r²SCAN+U predicts that gallium aluminum vanadium oxide (Ga2AlVO6) (C2/c, no. 15) has a specific heat at constant volume at 298 K of 0.558 J/(g K).
HSE06 hybrid DFT gives the (010) facet of cobalt aluminum silicide (CoAl2Si2) (C2/m, no. 12) (7.3 Å thick) a workfunction of 4.79 eV.
r2SCAN meta-GGA gives gold chromium sulfide (AuCr4S8) (F-43m, no. 216) a Re(ε) at 633 nm of 7.0 and an imaginary part of the dielectric function at 633 nm of 3.6.
r²SCAN shifted to the HSE06 gap predicts that MgB2O(OH)6 (P4_2/n, no. 86) has a direct-transition absorption onset at α = 1 × 10⁴ cm⁻¹ of 7.99 eV, a calculated blueshift of the absorption onset from the bandgap of 0.39 eV, a direct-transition absorption onset at α = 10 × 10⁴ cm⁻¹ of 8.88 eV, an α at 589 nm (direct transitions only) of 0.00 per μm and an ideal solar conversion efficiency of a 0.5 micron thick PV cell without phonon-assisted absorption of 0.0 %.
r2SCAN meta-GGA gives scandium cobalt iridium boride (ScCoIr2B2) (Cmmm, no. 65) a N(EF) with SOC of 0.23 per eV per atom and a spin-orbit-corrected cohesive energy E_coh of 6.27 eV atom⁻¹.
Eliashberg theory (on r²SCAN's linear response, with PBEsol's spin-orbit correction) gives Hf4CN3 (R-3m) a r2SCAN electronic specific heat coefficient γ, including any spin-orbit correction of 8.06 mJ/(mol K²), an anisotropic Eliashberg Tc with the r2SCAN functional (incl. SOC correction, if any) of 7.1 K, an EPC constant λ of 0.69, a superconducting critical temperature Tc from the isotropic Eliashberg equations of 6.5 K, a superconducting gap variation across the Fermi surface (r2SCAN, SOC-corrected where applicable) of 51 % and a clean-limit λL (r2SCAN, SOC-corrected where applicable) of 35 nm.
DFT-LDA predicts that Cd2Sn2S3Se (Cm, no. 8) (remark: doubtful: it includes the strain energy of another functional's geometry) has a heat of formation of -0.51 eV atom⁻¹.
r2SCAN meta-GGA gives barium magnesium fluoride (Cmcm, no. 63) (under uniaxial strain of +2% in the [010] direction) an average electron effective mass of 0.52 m₀.